formula & symmetry & system & theory & remark & result \\
\hline
kesterite Cu2ZnSnSe4 & I-4 & Sn on Zn's site & HSE06 & further charges may be stable & zero phonon line (hole capture at charge +1) 0.56 eV; relaxation energy (hole capture at charge +1) 0.32 eV; mean phonon energy (hole capture at charge +1) 20 meV; lower bound on the Huang Rhys factor (hole capture at charge +1) 16.4; classical barrier to nonradiative capture (hole capture at charge +1) 0.04 eV \\
Mg2CaAs2 & P-3m1, #164 & As_{i} & r2SCAN with HSE06 band edges & further charges may be stable & zero phonon line (electron capture at charge +1) 1.09 eV; relaxation energy (electron capture at charge +1) 0.38 eV; mean phonon energy (electron capture at charge +1) 25 meV; lower bound on the Huang Rhys factor (electron capture at charge +1) 15.2; classical barrier to nonradiative capture (electron capture at charge +1) 0.33 eV; emission peak if radiative (electron capture at charge +1) 0.71 eV \\
AlYBa2Se5 & P-1, #2 & Zr_{Y} & r2SCAN+rVV10 with HSE06 band edges & further charges may be stable & zero phonon line (hole capture at charge 0) 1.91 eV; relaxation energy (hole capture at charge 0) 0.43 eV; mean phonon energy (hole capture at charge 0) 21 meV; lower bound on the Huang Rhys factor (hole capture at charge 0) 20.0; classical barrier to nonradiative capture (hole capture at charge 0) 1.27 eV; emission peak if radiative (hole capture at charge 0) 1.48 eV \\
reidite (ZrSiO4) & - & Al_{Zr} & r2SCAN with HSE06 band edges & further charges may be stable & zero phonon line (electron capture at charge 0) 4.71 eV; relaxation energy (electron capture at charge 0) 1.11 eV; mean phonon energy (electron capture at charge 0) 77 meV; lower bound on the Huang Rhys factor (electron capture at charge 0) 14.4; classical barrier to nonradiative capture (electron capture at charge 0) 2.94 eV; emission peak if radiative (electron capture at charge 0) 3.61 eV \\
Cs3IO5 & Cmcm, #63 & Cl_{O}, site 8g at 0.19 0.75 0.25 & r2SCAN with HSE06 band edges & - & zero phonon line (hole capture at charge -1) 2.44 eV; relaxation energy (hole capture at charge -1) 0.98 eV; mean phonon energy (hole capture at charge -1) 45 meV; lower bound on the Huang Rhys factor (hole capture at charge -1) 21.9; classical barrier to nonradiative capture (hole capture at charge -1) 0.54 eV; emission peak if radiative (hole capture at charge -1) 1.46 eV \\
BaSc2Si3O10 & P21/m & N on O's site, site 4f at 0.46 0.14 0.17 & r2SCAN with HSE06 band edges & further charges may be stable & zero phonon line (electron capture at charge 0) 4.34 eV; relaxation energy (electron capture at charge 0) 1.33 eV; mean phonon energy (electron capture at charge 0) 84 meV; lower bound on the Huang Rhys factor (electron capture at charge 0) 15.8; emission peak if radiative (electron capture at charge 0) 3.01 eV \\
Cs2PtC2 & P-3m1 & C vacancy & r2SCAN with HSE06 band edges & - & zero phonon line (electron capture at charge +1) 1.12 eV; relaxation energy (electron capture at charge +1) 0.25 eV; mean phonon energy (electron capture at charge +1) 16 meV; lower bound on the Huang Rhys factor (electron capture at charge +1) 15.3; classical barrier to nonradiative capture (electron capture at charge +1) 0.76 eV; emission peak if radiative (electron capture at charge +1) 0.87 eV \\
R-Nb2O5 & C2/m, #12 & V_{Nb} & r2SCAN with HSE06 band edges & - & zero phonon line (electron capture at charge 0) 2.18 eV \\
MgSeO4 & Pnma, #62 & H_{i} & r2SCAN with HSE06 band edges & - & zero phonon line (hole capture at charge 0) 3.28 eV; relaxation energy (hole capture at charge 0) 2.14 eV; mean phonon energy (hole capture at charge 0) 41 meV; lower bound on the Huang Rhys factor (hole capture at charge 0) 51.7; classical barrier to nonradiative capture (hole capture at charge 0) 0.15 eV; emission peak if radiative (hole capture at charge 0) 1.14 eV \\